{"formula": "As4Cs2In2K2Mg", "sg": "No. 12", "xc": "r2SCAN+rVV10", "cell volume V [Å³]": 1443, "number of atoms in the cell": 44}
{"formula": "copper(II) nitrate (Cu(NO3)2)", "sg": "No. 14", "xc": "r2SCAN+rVV10", "unit cell volume [Å³]": 216.2, "number of atoms in the cell": 18, "volume per atom [Å³]": 12.01}
{"formula": "Ga5PSb4", "sg": "R3m", "xc": "PET-OMAD-S (machine-learned potential)", "unit cell volume (hexagonal axes, 30 atoms) [Å³]": 802.0}
{"formula": "Mg2Al2Te2Se3", "sg": "P-3m1", "xc": "DFT-r2SCAN", "unit cell volume [Å³]": 240.5, "number of atoms in the cell": 9}
{"formula": "Mg3IrO5", "sg": "C2/m", "xc": "DFT-r2SCAN", "unit cell volume [Å³]": 374.8, "number of atoms in the cell": 36, "volume per atom [Å³]": 10.41}
{"formula": "Al4As4InSb", "sg": "No. 44", "xc": "PET-MAD-S 1.6+D3(BJ) (machine-learned potential)", "cell volume V [Å³]": 496.9, "number of formula units Z": 2}
{"formula": "As2O4Sr", "sg": "No. 12", "xc": "r2SCAN+rVV10", "unit-cell volume (Z = 4) [Å³]": 476.3, "volume per atom [Å³]": 17.01}
{"formula": "AgHg2GaSe3S", "sg": "Cm", "xc": "PET-OMat-S (machine-learned potential)", "cell volume V (Z = 2) [Å³]": 435.9}
{"formula": "NbRbS2", "sg": "No. 187", "xc": "DFT (LDA)", "volume of the unit cell [Å³]": 79.38, "number of formula units Z": 1}
{"formula": "Sc5YN6", "sg": "P4/mmm", "xc": "vdW-DF-cx", "volume of the unit cell [Å³]": 142.3, "number of atoms in the cell": 12}
{"formula": "Co4Ge4Hf3", "sg": "No. 71", "xc": "DFT-HSE06", "volume of the conventional unit cell [Å³]": 317.6, "number of atoms in the cell": 22, "volume per atom [Å³]": 14.44}
{"formula": "La3Rh4Ga2", "sg": "C2/m", "xc": "PET-OMat-S (machine-learned potential)", "unit cell volume (Z = 2) [Å³]": 387.2}
{"formula": "FeIn4Y", "sg": "No. 63", "xc": "DFT-r2SCAN", "volume of the conventional unit cell [Å³]": 542.9, "number of atoms in the cell": 24, "volume per atom [Å³]": 22.62}
{"formula": "IrMnNiV", "sg": "No. 47", "xc": "r2SCAN+rVV10", "remark": "doubtful", "conventional cell volume [Å³]": 50.48, "number of atoms in the cell": 4}
{"formula": "As2GaInSr", "sg": "No. 186", "xc": "DFT-r2SCAN", "volume of the conventional unit cell (10 atoms) [Å³]": 264.8, "volume per atom [Å³]": 26.48}
{"formula": "GaO12Sc6Y", "sg": "No. 148", "xc": "SevenNet-l3i5+D3(BJ) (machine-learned potential)", "volume of the unit cell (hexagonal axes, 60 atoms) [Å³]": 727.5, "volume per atom [Å³]": 12.13}
{"formula": "calcium pentafluoroaluminate (CaAlF5)", "sg": "No. 20", "xc": "DFT-PBE", "unit cell volume (Z = 4) [Å³]": 407.1}
{"formula": "lead selenide (PbSe)", "sg": "No. 194", "xc": "DFT (LDA)", "unit-cell volume (4 atoms) [Å³]": 137.8, "volume per atom [Å³]": 34.45}
{"formula": "C4Cl3CoO4Pb", "sg": "No. 146", "xc": "rVV10", "unit cell volume (hexagonal axes) [Å³]": 779.6, "number of atoms in the cell": 39}
{"formula": "Pt2Se7TeZr2", "sg": "No. 156", "xc": "GFN1-xTB (tight binding)", "remark": "doubtful: it relaxed to a cell whose proportions differ from the given one's by over 8%", "unit cell volume [Å³]": 259.5, "number of formula units Z": 1}
{"formula": "MgO5Zn4", "sg": "No. 186", "xc": "SevenNet-l3i5 (machine-learned potential)", "unit cell volume [Å³]": 247.5, "number of atoms in the cell": 20, "volume per atom [Å³]": 12.38}
{"formula": "P2Ru3W3", "sg": "No. 6", "xc": "PET-OMat-S (machine-learned potential)", "conventional cell volume [Å³]": 116.5, "number of formula units Z": 1}
{"formula": "NbAs", "sg": "I41md", "xc": "DFT (LDA)", "unit cell volume (Z = 4) [Å³]": 135.2}
{"formula": "Cu2In", "sg": "No. 139", "xc": "SOGGA11", "unit cell volume (6 atoms) [Å³]": 96.72}
{"formula": "Al12BaNi6", "sg": "No. 166", "xc": "DFT-r2SCAN", "unit cell volume (hexagonal axes, 57 atoms) [Å³]": 886.4}
{"formula": "Pt3Si2Sr", "sg": "No. 191", "xc": "DFT-HSE06", "unit-cell volume (6 atoms) [Å³]": 104.2}
{"formula": "WNb3Se8", "sg": "P-6m2", "xc": "r2SCAN+D3(BJ)", "conventional cell volume (12 atoms) [Å³]": 260.9}
{"formula": "CdZnCl4", "sg": "P2/m", "xc": "rVV10", "cell volume [Å³]": 140.7, "number of formula units Z": 1}
{"formula": "Be15Cu2Ta2", "sg": "No. 166", "xc": "DFT-r2SCAN", "unit cell volume (hexagonal axes) [Å³]": 521.0, "number of formula units Z": 3, "volume per atom [Å³]": 9.140}
{"formula": "Ge6SSeTe4", "sg": "No. 164", "xc": "revTPSS", "conventional cell volume [Å³]": 291.8, "number of formula units Z": 1, "volume per atom [Å³]": 24.32}
{"formula": "CaF4Sr", "sg": "No. 227", "xc": "DFT (LDA)", "unit-cell volume [Å³]": 1339, "number of atoms in the cell": 96, "volume per atom [Å³]": 13.95}
{"formula": "VWZr", "sg": "No. 74", "xc": "DFT (LDA)", "cell volume [Å³]": 200.7, "number of formula units Z": 4}